First-principles data

Q: What does DFT (r2SCAN) give for ordered Mg0.4Cd0.4Zn0.2S (P1, triclinic) (P1 ordered phase, 50% dissimilar pairs)?
A: The relative energy E_rel (reference: Cm ordering) is 1.946 meV/atom.

Task: estimate the r²SCAN+rVV10 result for GePO3F (P2_1/c, monoclinic).
Answer: E_form -2.17 eV atom⁻¹

Task: estimate the r²SCAN+U result for CaCoTe2O8 (Cmmm, orthorhombic).
Answer: shortest Te–O distance 1.85 angstrom, shortest Co–O distance 2.07 angstrom and shortest Ca–O distance 2.20 angstrom

Task: estimate the r²SCAN+rVV10 result for Rb2BaCdAs2 (Pmc2_1, orthorhombic).
Answer: electron density-of-states effective mass 0.15 m0, CB effective density of states at 300 K 1.4e+18 per cm³, energy separation to the next conduction band 1.32 eV, effective mass (holes) 1.2 m0, density-of-states mass m_d* for holes 1.7 m0 and 300 K effective density of valence-band states N_V 5.4e+19 per cm³

Task: estimate the r²SCAN with spin–orbit coupling result for Ag2CdSiTe4 (I-42m, tetragonal) (remark: The undoped crystal's own electrons and holes change the coefficient by 10 μV/K or more up to 10¹⁸ per cm³ at 600 K and up to 10¹⁹ at 900 K, and the second set's often at heavier doping and lower temperature too. Those values, of which some even have their sign reversed, hang on the gap, and on giving electrons and holes the same relaxation time. r2SCAN usually makes a gap too narrow. HSE06 gives these bands a gap of 0.90 eV).
Answer: conductivity-to-relaxation-time ratio (undoped, a direction, 300 K) 4.8e-05 ×10¹⁸ per Ω m s, conductivity-to-relaxation-time ratio (undoped, a direction, 600 K) 0.019 ×10¹⁸ per Ω m s, conductivity-to-relaxation-time ratio (undoped, a direction, 900 K) 0.20 ×10¹⁸ per Ω m s, σ_c/τ (undoped, 300 K) 4.1e-05 ×10¹⁸ per Ω m s, σ_c/τ (undoped, 600 K) 0.017 ×10¹⁸ per Ω m s and σ_c/τ (undoped, 900 K) 0.16 ×10¹⁸ per Ω m s

Q: What does hybrid DFT (HSE06) give for a (100)-oriented ordered Hg0.25Zn0.75Se surface (Pmn2_1, orthorhombic) (Se-terminated, with 2 Zn beneath, from the bulk band edges)?
A: The surface electron affinity (EA) is 4.40 eV.

Q: What does DFT (r2SCAN) give for Pb2CdSnSe2S2 (Pm)?
A: The computed energy band gap is 0.00 eV.

Task: estimate the DFT (r2SCAN) result for the 99Ru Mössbauer spectrum of La5Ru2Pt2 (Cmce, orthorhombic).
Answer: isomer shift (IS) at the Ru site relative to Ru metal 0.10 mm/s, signed quadrupole coupling constant (QCC) of Ru -0.46 mm/s, principal EFG component V_zz at the Ru site -5.89 ×10²¹ V/m² and EFG asymmetry parameter η at the Ru site 0.19